Computed values

formula  space group  method  result
MgTaRu<sub>2</sub>  #225  DFT-r2SCAN  softest optical mode frequency at q = 0 (negative if unstable) 153.1 1/cm; average linear thermal expansion coefficient at 300 K 6.911 ppm/K; overall Grueneisen parameter (T = 300 K) 1.730; heat capacity at constant pressure (300 K) 94.52 J/(mol K); S at 298.15 K 119.00 J/(mol K)
MoAl<sub>5</sub>  #182  DFT-r2SCAN  softest optical mode frequency at q = 0 (negative if unstable) 153.8 1/cm; average linear thermal expansion coefficient at 300 K 9.456 ppm/K; linear thermal expansion coefficient perpendicular to the c axis at 300 K 9.917 ppm/K; linear thermal expansion coefficient parallel to the c axis at 300 K 8.532 ppm/K; overall Grueneisen parameter (T = 300 K) 1.581; heat capacity at constant pressure (300 K) 132.72 J/(mol K)
HfZr3CN3  Pm-3m  DFT-PBEsol  softest optical mode frequency at q = 0 (negative if unstable) 168.9 1/cm; average linear thermal expansion coefficient at 300 K 5.945 ppm/K; overall Grueneisen parameter (T = 300 K) 1.752; heat capacity at constant pressure (300 K) 157.36 J/(mol K); S at 298.15 K 149.04 J/(mol K)
CsAuS  #63  DFT-r2SCAN  softest optical mode frequency at q = 0 (negative if unstable) 26.52 1/cm; average linear thermal expansion coefficient at 300 K 32.15 ppm/K; overall Grueneisen parameter (T = 300 K) 1.295; heat capacity at constant pressure (300 K) 73.86 J/(mol K); S at 298.15 K 145.44 J/(mol K)